DFT results

Task: estimate the r²SCAN+rVV10 result for monoclinic KMgScS$_3$ in P2$_1$/m.
Answer: convex hull distance ΔE$_{hull}$ 108 meV per atom, cohesive energy 4.53 eV atom⁻¹ and volumetric mass density 2.33 g/cm^3

Q: What does r²SCAN+rVV10 give for C12H16NiO2S8 in P-1?
A: The convex hull distance ΔE$_{hull}$ is 202 meV per atom, the cohesive energy is 4.33 eV atom⁻¹ and the volumetric mass density is 1.81 g/cm^3.

Q: What does r²SCAN give for orthorhombic Pb$_2$OSe in Pnma?
A: The convex hull distance ΔE$_{hull}$ is 119 meV per atom, the cohesive energy is 3.59 eV atom⁻¹, the volumetric mass density is 8.34 g/cm^3 and the E$_{form}$ (SOC) is -0.731 eV atom⁻¹.

Task: estimate the r²SCAN result for orthorhombic Sm$_4$GaSbS$_9$ in Aea2 (remark: 4f levels left out).
Answer: convex hull distance ΔE$_{hull}$ 0.0 meV per atom, volumetric mass density 5.20 g/cm^3 and E$_{form}$ (SOC) -1.805 eV atom⁻¹
Experiment gives Sm4GaSbS9 (Aea2) a density of 5.317 g/cm³ (orthorhombic, single crystal, X-ray density).

Task: estimate the r²SCAN+rVV10 result for monoclinic Tl$_2$TbBiS$_4$ in P2/m (remark: 4f levels left out).
Answer: convex hull distance ΔE$_{hull}$ 0.0 meV per atom, volumetric mass density 7.13 g/cm^3 and E$_{form}$ (SOC) -1.050 eV atom⁻¹

Task: estimate the r²SCAN+U result for Ba2Ni(BO3)2 in R-3m.
Answer: convex hull distance ΔE$_{hull}$ 5 meV per atom and volumetric mass density 5.51 g/cm^3

Task: estimate the r²SCAN result for tetragonal AcBi$_2$O$_4$Br in P4/mmm.
Answer: convex hull distance ΔE$_{hull}$ 0.0 meV per atom, cohesive energy 4.68 eV atom⁻¹, volumetric mass density 8.50 g/cm^3 and E$_{form}$ (SOC) -1.973 eV atom⁻¹

Task: estimate the r²SCAN+U result for monoclinic Na$_3$Cr(PO$_4$)$_2$ in C2/m.
Answer: convex hull distance ΔE$_{hull}$ 0.0 meV per atom and volumetric mass density 3.32 g/cm^3

Q: What does r²SCAN+rVV10 give for monoclinic Rb$_2$In$_2$Sb$_3$ in P2$_1$/c?
A: The convex hull distance ΔE$_{hull}$ is 0.0 meV per atom, the cohesive energy is 2.69 eV atom⁻¹, the volumetric mass density is 4.96 g/cm^3 and the E$_{form}$ (SOC) is -0.496 eV atom⁻¹.

Task: estimate the r²SCAN result for trigonal K$_3$PaU$_2$O$_9$ in P$\bar{3}$m1.
Answer: convex hull distance ΔE$_{hull}$ 0.0 meV per atom, cohesive energy 6.28 eV atom⁻¹, volumetric mass density 6.64 g/cm^3 and E$_{form}$ (SOC) -3.282 eV atom⁻¹

Task: estimate the r²SCAN result for triclinic Na$_2$S$_2$O$_7$ in P$\bar{1}$.
Answer: convex hull distance ΔE$_{hull}$ 0.0 meV per atom, cohesive energy 4.29 eV atom⁻¹ and volumetric mass density 2.64 g/cm^3
Measurements on it find a density of 2.658 g/cm³ (298 K).

Q: What does r²SCAN+U+rVV10 give for Be2MnBr6 in Ibam?
A: The convex hull distance ΔE$_{hull}$ is 52 meV per atom and the volumetric mass density is 3.67 g/cm^3.

Q: What does r²SCAN give for rhombohedral RbZn$_2$In$_2$F$_7$ in R32?
A: The convex hull distance ΔE$_{hull}$ is 107 meV per atom, the cohesive energy is 3.57 eV atom⁻¹ and the volumetric mass density is 4.07 g/cm^3.

Task: estimate the r²SCAN+rVV10 result for monoclinic Na$_2$PbCeSe$_4$ in P2/m.
Answer: convex hull distance ΔE$_{hull}$ 13 meV per atom, cohesive energy 3.97 eV atom⁻¹, volumetric mass density 5.48 g/cm^3 and E$_{form}$ (SOC) -1.377 eV atom⁻¹

Q: What does r²SCAN+rVV10 give for C10H10Cl4MnN2 in C2/c?
A: The convex hull distance ΔE$_{hull}$ is 181 meV per atom, the cohesive energy is 4.74 eV atom⁻¹ and the volumetric mass density is 1.96 g/cm^3.

Q: What does r²SCAN+rVV10 give for rhombohedral K$_4$CaCl$_6$ in R$\bar{3}$c?
A: The convex hull distance ΔE$_{hull}$ is 7 meV per atom, the cohesive energy is 3.69 eV atom⁻¹ and the volumetric mass density is 2.15 g/cm^3.